DFT results

Formula; Space group; System; Method; Volume [Å^3/atom]
K2SBr3Cl3; Fmm2, no. 42; -; SCAN; 27.8
Fe3Pt2PdNi6; Pmm2, no. 25; at 2.5 GPa; GGA-PBEsol; 11.8
SrAg2Au; R3m; -; r²SCAN; 24.6
Pr3Pd7As4; C2/m, no. 12; -; r²SCAN; 18.8